Task: estimate the DFT-r2SCAN result for monoclinic Zn(IO$_{3}$)$_{2}$ [No. 4].
Answer: vibrational entropy (50 K) 23.4 J/(mol K), vibrational entropy (100 K) 69.3 J/(mol K), vibrational entropy (200 K) 152.1 J/(mol K), vibrational entropy (298 K) 216.9 J/(mol K), vibrational entropy (600 K) 351.9 J/(mol K) and vibrational entropy (1000 K) 461.7 J/(mol K)

Task: estimate the r2SCAN+U result for monoclinic SrMn$_{4}$O$_{8}$ [No. 12].
Answer: vibrational entropy (50 K) 14 J/(mol K), vibrational entropy (100 K) 49 J/(mol K), vibrational entropy (200 K) 135 J/(mol K), vibrational entropy (298 K) 218 J/(mol K), vibrational entropy (600 K) 410 J/(mol K) and vibrational entropy (1000 K) 567 J/(mol K)

Task: estimate the r2SCAN+rVV10 result for monoclinic BiS$_{2}$ [No. 12].
Answer: vibrational entropy (50 K) 18.3 J/(mol K), vibrational entropy (100 K) 42.9 J/(mol K), vibrational entropy (200 K) 81.9 J/(mol K), vibrational entropy (298 K) 108.6 J/(mol K), vibrational entropy (600 K) 158.7 J/(mol K) and vibrational entropy (1000 K) 196.5 J/(mol K)

Q: What does r2SCAN+rVV10 give for monoclinic InSbS [No. 12]?
A: The vibrational entropy (50 K) is 21.3 J/(mol K), the vibrational entropy (100 K) is 48.6 J/(mol K), the vibrational entropy (200 K) is 89.7 J/(mol K), the vibrational entropy (298 K) is 117.0 J/(mol K), the vibrational entropy (600 K) is 167.7 J/(mol K) and the vibrational entropy (1000 K) is 205.5 J/(mol K).

Task: estimate the r2SCAN+rVV10 result for Sr4SnSe5 [I4].
Answer: vibrational entropy (50 K) 61 J/(mol K), vibrational entropy (100 K) 172 J/(mol K), vibrational entropy (200 K) 324 J/(mol K), vibrational entropy (298 K) 419 J/(mol K), vibrational entropy (600 K) 591 J/(mol K) and vibrational entropy (1000 K) 718 J/(mol K)

Q: What does DFT-r2SCAN give for tetragonal SbBO$_{4}$ [No. 141]?
A: The vibrational entropy (50 K) is 1.8 J/(mol K), the vibrational entropy (100 K) is 11.4 J/(mol K), the vibrational entropy (200 K) is 40.8 J/(mol K), the vibrational entropy (298 K) is 71.4 J/(mol K), the vibrational entropy (600 K) is 149.4 J/(mol K) and the vibrational entropy (1000 K) is 218.4 J/(mol K).

Q: What does r2SCAN+rVV10 give for orthorhombic Rb$_{3}$Cu$_{2}$Cl$_{7}$ [No. 68]?
A: The vibrational entropy (50 K) is 78 J/(mol K), the vibrational entropy (100 K) is 200 J/(mol K), the vibrational entropy (200 K) is 373 J/(mol K), the vibrational entropy (298 K) is 485 J/(mol K), the vibrational entropy (600 K) is 690 J/(mol K) and the vibrational entropy (1000 K) is 841 J/(mol K).

Q: What does DFT-r2SCAN give for triclinic Ag$_{2}$CdZn$_{3}$Ga$_{2}$S$_{8}$ [No. 1]?
A: The vibrational entropy (50 K) is 75 J/(mol K), the vibrational entropy (100 K) is 190 J/(mol K), the vibrational entropy (200 K) is 382 J/(mol K), the vibrational entropy (298 K) is 522 J/(mol K), the vibrational entropy (600 K) is 786 J/(mol K) and the vibrational entropy (1000 K) is 987 J/(mol K).

Q: What does r2SCAN+rVV10 give for monoclinic C$_{4}$H$_{12}$N$_{2}$S$_{2}$Zn [No. 15]?
A: The vibrational entropy (50 K) is 38 J/(mol K), the vibrational entropy (100 K) is 88 J/(mol K), the vibrational entropy (200 K) is 172 J/(mol K), the vibrational entropy (298 K) is 242 J/(mol K), the vibrational entropy (600 K) is 416 J/(mol K) and the vibrational entropy (1000 K) is 596 J/(mol K).

Q: What does r2SCAN+rVV10 give for Ba2ZnAs2 [Ibam]?
A: The vibrational entropy (50 K) is 34.5 J/(mol K), the vibrational entropy (100 K) is 90.5 J/(mol K), the vibrational entropy (200 K) is 167.0 J/(mol K), the vibrational entropy (298 K) is 214.5 J/(mol K), the vibrational entropy (600 K) is 300.5 J/(mol K) and the vibrational entropy (1000 K) is 364.0 J/(mol K).

Q: What does DFT-r2SCAN give for orthorhombic ZnCrTiS$_{4}$ [No. 74]?
A: The vibrational entropy (50 K) is 11.2 J/(mol K), the vibrational entropy (100 K) is 46.2 J/(mol K), the vibrational entropy (200 K) is 121.8 J/(mol K), the vibrational entropy (298 K) is 180.6 J/(mol K), the vibrational entropy (600 K) is 294.7 J/(mol K) and the vibrational entropy (1000 K) is 382.2 J/(mol K).

Q: What does DFT-r2SCAN give for YMgO(BO3) [Pnma]?
A: The vibrational entropy (50 K) is 6.3 J/(mol K), the vibrational entropy (100 K) is 26.6 J/(mol K), the vibrational entropy (200 K) is 74.9 J/(mol K), the vibrational entropy (298 K) is 116.9 J/(mol K), the vibrational entropy (600 K) is 212.8 J/(mol K) and the vibrational entropy (1000 K) is 294.7 J/(mol K).

Q: What does DFT-r2SCAN give for hexagonal MoRu$_{3}$ [No. 187]?
A: The vibrational entropy (50 K) is 7.2 J/(mol K), the vibrational entropy (100 K) is 34.8 J/(mol K), the vibrational entropy (200 K) is 87.2 J/(mol K), the vibrational entropy (298 K) is 123.2 J/(mol K), the vibrational entropy (600 K) is 190.8 J/(mol K) and the vibrational entropy (1000 K) is 241.2 J/(mol K).

Task: estimate the r2SCAN+U result for tetragonal TmCrO$_{4}$ [No. 98].
Answer: vibrational entropy (50 K) 7.8 J/(mol K), vibrational entropy (100 K) 31.8 J/(mol K), vibrational entropy (200 K) 81.6 J/(mol K), vibrational entropy (298 K) 123.0 J/(mol K), vibrational entropy (600 K) 210.6 J/(mol K) and vibrational entropy (1000 K) 282.6 J/(mol K)

Task: estimate the DFT-r2SCAN result for orthorhombic BaIn$_{2}$ [No. 74].
Answer: vibrational entropy (50 K) 28.2 J/(mol K), vibrational entropy (100 K) 67.2 J/(mol K), vibrational entropy (200 K) 115.2 J/(mol K), vibrational entropy (298 K) 144.3 J/(mol K), vibrational entropy (600 K) 196.2 J/(mol K) and vibrational entropy (1000 K) 234.3 J/(mol K)

Q: What does DFT-r2SCAN give for monoclinic SrZrSi$_{2}$O$_{7}$ [No. 14]?
A: The vibrational entropy (50 K) is 12 J/(mol K), the vibrational entropy (100 K) is 48 J/(mol K), the vibrational entropy (200 K) is 125 J/(mol K), the vibrational entropy (298 K) is 192 J/(mol K), the vibrational entropy (600 K) is 344 J/(mol K) and the vibrational entropy (1000 K) is 474 J/(mol K).

Task: estimate the DFT-r2SCAN result for chalcopyrite BeSnAs$_{2}$ [No. 122].
Answer: vibrational entropy (50 K) 12.4 J/(mol K), vibrational entropy (100 K) 38.0 J/(mol K), vibrational entropy (200 K) 82.4 J/(mol K), vibrational entropy (298 K) 115.2 J/(mol K), vibrational entropy (600 K) 180.0 J/(mol K) and vibrational entropy (1000 K) 229.6 J/(mol K)

Task: estimate the DFT-r2SCAN result for K3Na(SO4)2 [P-3m1].
Answer: vibrational entropy (50 K) 38 J/(mol K), vibrational entropy (100 K) 116 J/(mol K), vibrational entropy (200 K) 242 J/(mol K), vibrational entropy (298 K) 335 J/(mol K), vibrational entropy (600 K) 532 J/(mol K) and vibrational entropy (1000 K) 696 J/(mol K)

Task: estimate the DFT-r2SCAN result for rhombohedral NaYS$_{2}$ [No. 166].
Answer: vibrational entropy (50 K) 8.4 J/(mol K), vibrational entropy (100 K) 35.2 J/(mol K), vibrational entropy (200 K) 85.6 J/(mol K), vibrational entropy (298 K) 121.2 J/(mol K), vibrational entropy (600 K) 188.0 J/(mol K) and vibrational entropy (1000 K) 238.4 J/(mol K)

Task: estimate the r2SCAN+U result for rhombohedral NiAl$_{2}$GeO$_{6}$ [No. 146].
Answer: vibrational entropy (50 K) 2 J/(mol K), vibrational entropy (100 K) 17 J/(mol K), vibrational entropy (200 K) 70 J/(mol K), vibrational entropy (298 K) 127 J/(mol K), vibrational entropy (600 K) 268 J/(mol K) and vibrational entropy (1000 K) 387 J/(mol K)

Q: What does r2SCAN+rVV10 give for monoclinic K$_{2}$TeS$_{3}$ [No. 14]?
A: The vibrational entropy (50 K) is 36.6 J/(mol K), the vibrational entropy (100 K) is 91.2 J/(mol K), the vibrational entropy (200 K) is 172.2 J/(mol K), the vibrational entropy (298 K) is 226.2 J/(mol K), the vibrational entropy (600 K) is 327.0 J/(mol K) and the vibrational entropy (1000 K) is 403.2 J/(mol K).

Q: What does DFT-r2SCAN give for monoclinic Pb$_{3}$TiO$_{5}$ [No. 4]?
A: The vibrational entropy (50 K) is 46.8 J/(mol K), the vibrational entropy (100 K) is 107.1 J/(mol K), the vibrational entropy (200 K) is 201.6 J/(mol K), the vibrational entropy (298 K) is 271.8 J/(mol K), the vibrational entropy (600 K) is 413.1 J/(mol K) and the vibrational entropy (1000 K) is 523.8 J/(mol K).

Q: What does DFT-r2SCAN give for Heusler Au$_{2}$ZrIn?
A: The vibrational entropy (50 K) is 41.2 J/(mol K), the vibrational entropy (100 K) is 90.8 J/(mol K), the vibrational entropy (200 K) is 153.2 J/(mol K), the vibrational entropy (298 K) is 192.0 J/(mol K), the vibrational entropy (600 K) is 260.8 J/(mol K) and the vibrational entropy (1000 K) is 311.6 J/(mol K).

Q: What does DFT-r2SCAN give for trigonal CaBiRuO$_{6}$ [No. 163]?
A: The vibrational entropy (50 K) is 15.3 J/(mol K), the vibrational entropy (100 K) is 47.7 J/(mol K), the vibrational entropy (200 K) is 119.7 J/(mol K), the vibrational entropy (298 K) is 182.7 J/(mol K), the vibrational entropy (600 K) is 318.6 J/(mol K) and the vibrational entropy (1000 K) is 428.4 J/(mol K).

Task: estimate the r2SCAN+U result for Y3CrO6 [R-3].
Answer: vibrational entropy (50 K) 8 J/(mol K), vibrational entropy (100 K) 36 J/(mol K), vibrational entropy (200 K) 113 J/(mol K), vibrational entropy (298 K) 184 J/(mol K), vibrational entropy (600 K) 336 J/(mol K) and vibrational entropy (1000 K) 459 J/(mol K)

Q: What does DFT-r2SCAN give for rhombohedral KPF$_{6}$ [No. 148]?
A: The vibrational entropy (50 K) is 28.0 J/(mol K), the vibrational entropy (100 K) is 68.8 J/(mol K), the vibrational entropy (200 K) is 133.6 J/(mol K), the vibrational entropy (298 K) is 185.6 J/(mol K), the vibrational entropy (600 K) is 301.6 J/(mol K) and the vibrational entropy (1000 K) is 396.8 J/(mol K).

Q: What does DFT-r2SCAN give for monoclinic LiLuW$_{2}$O$_{8}$ [No. 13]?
A: The vibrational entropy (50 K) is 22 J/(mol K), the vibrational entropy (100 K) is 66 J/(mol K), the vibrational entropy (200 K) is 158 J/(mol K), the vibrational entropy (298 K) is 239 J/(mol K), the vibrational entropy (600 K) is 414 J/(mol K) and the vibrational entropy (1000 K) is 558 J/(mol K).

Task: estimate the r2SCAN+rVV10 result for cubic Mg$_{3}$CdTe$_{4}$ [No. 215].
Answer: vibrational entropy (50 K) 62.4 J/(mol K), vibrational entropy (100 K) 137.6 J/(mol K), vibrational entropy (200 K) 248.8 J/(mol K), vibrational entropy (298 K) 322.4 J/(mol K), vibrational entropy (600 K) 457.6 J/(mol K) and vibrational entropy (1000 K) 558.4 J/(mol K)

Q: What does r2SCAN+U give for triclinic ZnIn$_{2}$VO$_{6}$ [No. 1]?
A: The vibrational entropy (50 K) is 13 J/(mol K), the vibrational entropy (100 K) is 49 J/(mol K), the vibrational entropy (200 K) is 130 J/(mol K), the vibrational entropy (298 K) is 200 J/(mol K), the vibrational entropy (600 K) is 351 J/(mol K) and the vibrational entropy (1000 K) is 473 J/(mol K).

Task: estimate the DFT-r2SCAN result for cubic spinel ZnAl$_{2}$S$_{4}$.
Answer: vibrational entropy (50 K) 7.7 J/(mol K), vibrational entropy (100 K) 36.4 J/(mol K), vibrational entropy (200 K) 105.7 J/(mol K), vibrational entropy (298 K) 161.7 J/(mol K), vibrational entropy (600 K) 274.4 J/(mol K) and vibrational entropy (1000 K) 361.9 J/(mol K)

Experiment gives CoP (Pnma) a standard entropy of 43.9 J/(mol K) (298 K).
Task: estimate the DFT-r2SCAN result for MnP-type CoP.
Answer: vibrational entropy (50 K) 1.4 J/(mol K), vibrational entropy (100 K) 8.4 J/(mol K), vibrational entropy (200 K) 27.4 J/(mol K), vibrational entropy (298 K) 43.2 J/(mol K), vibrational entropy (600 K) 75.4 J/(mol K) and vibrational entropy (1000 K) 100.2 J/(mol K)

Task: estimate the r2SCAN+rVV10 result for monoclinic CaLaAgTe$_{3}$ [No. 11].
Answer: vibrational entropy (50 K) 46.8 J/(mol K), vibrational entropy (100 K) 117.0 J/(mol K), vibrational entropy (200 K) 209.4 J/(mol K), vibrational entropy (298 K) 266.4 J/(mol K), vibrational entropy (600 K) 369.6 J/(mol K) and vibrational entropy (1000 K) 445.8 J/(mol K)